DFT results

Task: estimate the DFT-r2SCAN result for the O-O pair (ON–ON) in Ga1 N1.
Answer: lowest energy found relative to the nearest-neighbour configuration for defects 4.5 Å apart in charge state +2 -0.16 eV

Task: estimate the DFT-r2SCAN result for the S-In pair (SO–InZn) in O1 Zn1.
Answer: lowest energy found relative to the nearest-neighbour configuration for defects 3.23 Å apart in charge state +1 -0.30 eV, lowest energy found relative to the nearest-neighbour configuration for defects 3.79 Å apart in charge state +1 -0.16 eV and lowest energy found relative to the nearest-neighbour configuration for defects 4.57 Å apart in charge state +1 -0.08 eV

Task: estimate the DFT-r2SCAN result for the Zn-S pair (ZnGa–SO) in monoclinic Ga$_2$O$_3$.
Answer: lowest energy found relative to the nearest-neighbour configuration for defects 3.3 Å apart in charge state -1 0.24 eV, lowest energy found relative to the nearest-neighbour configuration for defects 3.55 Å apart in charge state -1 0.23 eV, lowest energy found relative to the nearest-neighbour configuration for defects 4.29 Å apart in charge state -1 0.32 eV and lowest energy found relative to the nearest-neighbour configuration for defects 4.49 Å apart in charge state -1 0.27 eV